Computed values

[r2SCAN] GaCu2Pd8 (No. 12): energy above the convex hull = 25 meV per atom, E_coh = 4.17 eV/atom, DOS(E_F) = 0.85 per eV per atom, γ_band = 22.0 mJ/(mol K²), ρ = 11.11 g/cm³
[r2SCAN] Ni7Sc (No. 225): energy above the convex hull = 100 meV per atom, E_coh = 4.68 eV/atom, DOS(E_F) = 1.14 per eV per atom, γ_band = 21.44 mJ/(mol K²), ρ = 8.29 g/cm³
[r2SCAN] PtCo2Ti (No. 123): energy above the convex hull = 10 meV per atom, E_coh = 5.45 eV/atom, DOS(E_F) = 0.56 per eV per atom, γ_band = 5.28 mJ/(mol K²), ρ = 11.61 g/cm³, formation energy per atom including spin-orbit coupling = -0.490 eV/atom
[r²SCAN+U+rVV10] MoTl2I6 (No. 148): energy above the convex hull = 51 meV per atom, DOS(E_F) = 0.69 per eV per atom, γ_band = 14.67 mJ/(mol K²), ρ = 6.15 g/cm³, formation energy per atom including spin-orbit coupling = -0.458 eV/atom